r2SCAN predicts that Ca3GeN3 (space group R-3, #148) has a wavenumber shift per unit pressure of the highest-lying mode of 7.8 cm-1/GPa, a Grüneisen parameter of the highest-frequency mode of 0.98, a lowest Grüneisen parameter among modes from 50 cm-1 upward of 0.27 and a bulk modulus (K) of 82 GPa.